DFT results

We ran r²SCAN on AGSe (AgGaSe₂) (Pmn2₁) and found that its conventional cell volume is 201.8 Å³ and its number of formula units Z is 2.

We ran PET-OMat-S (machine-learned potential) on CoPt3Ni2Cu6 (Pmm2) and found that its conventional cell volume is 151.7 Å³, its number of atoms in the cell is 12 and its volume per atom is 12.64 Å³.

We ran r²SCAN on the Nb-V-Au compound NbVAu (Cm) and found that its conventional cell volume (12 atoms) is 195.5 Å³.

We ran r²SCAN on the barium tin sulfide Ba₃SnS₄ (Pm3̄m) and found that its conventional cell volume (Z = 1) is 252.9 Å³.

When cubic strontium magnesium molybdate is calculated with SevenNet-l3i5 (machine-learned potential), the conventional cell volume is 512.3 Å³ and the number of atoms in the cell is 40.

We ran r²SCAN on HfTiO (P3m1) and found that its conventional cell volume (3 atoms) is 41.28 Å³.

We ran GGA-PBEsol on the strontium calcium germanide SrCaGe (P6̄2m) and found that its conventional cell volume (Z = 3) is 267.6 Å³.

When the zinc cobalt iron oxide ZnCoFe₄O₈ (R3m) is calculated with r²SCAN, the conventional cell volume (hexagonal axes) is 441.8 Å³, the number of formula units Z is 3 and the volume per atom is 10.52 Å³.

We ran r2SCAN+rVV10 on Pt₄ZrS₇Se₃ (P3m1) and found that its conventional cell volume is 301.3 Å³, its number of formula units Z is 1 and its volume per atom is 20.09 Å³.

We ran r2SCAN+rVV10 on TbO(NO3) (P-421m) and found that its conventional cell volume (12 atoms) is 150.0 Å³.

When Y3Ru2Si3 (Cmcm) is calculated with r²SCAN, the conventional cell volume (32 atoms) is 617.0 Å³.

We ran optB86b-vdW on the Y-Fe compound YFe₃ (R3̄m) and found that its conventional cell volume (hexagonal axes) is 525.6 Å³ and its number of atoms in the cell is 36.